Calculated properties

[PBEsol] Au2Ti in I4/mmm, #139: conventional cell volume (6 atoms) = 98.46 Å³
[PBEsol] BiS4Tl2Y in Imma, #74: conventional cell volume = 796.9 Å³, number of formula units Z = 4
[PBE] MgO6Zn5 in P3m1, #156: conventional cell volume (Z = 1) = 148.4 Å³, volume per atom = 12.37 Å³
[PBEsol] B2 RhTi: conventional cell volume = 29.13 Å³, number of formula units Z = 1
[r2SCAN+rVV10] CdSe2Zn in Pmn2_1, #31: conventional cell volume = 201.9 Å³, number of atoms in the cell = 8
[r2SCAN] IrMo2Ni in Pmm2, #25: conventional cell volume (Z = 1) = 55.75 Å³
[PBEsol] Ba2O6SnTa in P4/mmm, #123: conventional cell volume = 143.7 Å³, number of atoms in the cell = 10
[r2SCAN] HfWO5 in Amm2: conventional cell volume (Z = 2) = 197.3 Å³, volume per atom = 14.09 Å³